r2SCAN run on RuPtNiAl3 (space group No. 99) finished: unit cell volume = 78.78 Å³, number of formula units Z = 1